First-principles data

Q: What does MACE-MPA-0 (machine-learned potential) give for rhombohedral IrMgO6Zn2 in R3, No. 146 (remark: without LO-TO splitting)?
A: The highest phonon wavenumber at q = 0 (without LO–TO splitting) is 644 cm^-1.

Q: What does PBEsol give for trigonal CuGa2Rh3 in P-3m1, No. 164 (remark: without LO-TO splitting)?
A: The highest phonon wavenumber at q = 0 (without LO–TO splitting) is 246 cm^-1.

Task: estimate the PBEsol result for rhombohedral In2Lu2S in R-3m, No. 166 (on the lattice of Sc2In2S) (remark: without LO-TO splitting).
Answer: highest phonon wavenumber at q = 0 (without LO–TO splitting) 361 cm^-1

Task: estimate the PBEsol result for Na4SiCN4 in C2/m (remark: without LO-TO splitting).
Answer: highest phonon wavenumber at q = 0 (without LO–TO splitting) 1955 cm^-1

Q: What does PET-OMat-S (machine-learned potential) give for monoclinic Al2Ga2P3Sb in C2, No. 5 (at 1.5 GPa) (remark: without LO-TO splitting)?
A: The highest phonon wavenumber at q = 0 (without LO–TO splitting) is 432 cm^-1.

Q: What does r2SCAN give for tetragonal Mg2Nb2Zr in I4/mmm, No. 139 (remark: without LO-TO splitting)?
A: The highest phonon wavenumber at q = 0 (without LO–TO splitting) is 249 cm^-1.

Task: estimate the r2SCAN result for rhombohedral BrO3Rb in R3m, No. 160 (remark: without LO-TO splitting).
Answer: highest phonon wavenumber at q = 0 (without LO–TO splitting) 801 cm^-1

Task: estimate the r2SCAN result for Ca4Al6O12Te in I-43m (remark: without LO-TO splitting).
Answer: highest phonon wavenumber at q = 0 (without LO–TO splitting) 914 cm^-1